| crystal | symmetry | system | functional | surface ionisation energy [eV] |
|---|---|---|---|---|
| AlAsO4 | I-4 | (112) surface, ending in half a plane of O over AlAs, from the bulk band edges | hybrid DFT (HSE06) | 11.56 |
| hexagonal KCoCl3(10-10) slab | P63/mmc | slab thickness = 11.8 Å | hybrid DFT (HSE06) | 6.71 |
| monoclinic CuGaTeSe(010) slab | Cc | top layer Cu, then GaTeSe, from the bulk band edges | hybrid DFT (HSE06) | 5.37 |
| ThGeO4 | I41/amd | (110) surface, ending in 2 O over ThGe, from the bulk band edges | hybrid DFT (HSE06) | 8.55 |
| orthorhombic BaAl4O7(100) slab | Pmn21 | top layer half a plane of BaO, then Al, from the bulk band edges | DFT (r2SCAN) | 6.05 |
| CsBa2Cr2F11 | I4/mmm | (001) surface, ending in Cr over 4 F, from the bulk band edges | hybrid DFT (HSE06) | 7.85 |
| monoclinic Zr2Pt3Se10 | C2/m | 2D form, 2 monolayers | HSEsol+SOC | 5.64 |
| monoclinic BaVO2(AsO4) | P21/c | (001) face, top layer O, then BaV, from the bulk band edges | DFT (r2SCAN) | 7.53 |
| LaFe3(BO3)4 | R32 | (01-12) surface, ending in half a plane of O over FeB, half a plane of O and O, from the bulk band edges | r²SCAN+U | 6.56 |
| monoclinic SiP2O7(001) slab | - | top layer O, then P, from the bulk band edges | DFT (r2SCAN) | 11.16 |
| monoclinic BaAuSbTe3(010) slab | P21/m | slab thickness = 4.4 Å | HSEsol | 4.98 |
| Sr2NbO3N | Cmcm | (110) surface, ending in half a plane of O over O, from the bulk band edges | hybrid DFT (HSE06) | 4.69 |